First-principles data

When monoclinic Ba2Ru3O8 in C2/m, monoclinic is calculated with r2SCAN and HSE06, the static dielectric constant is 13.4.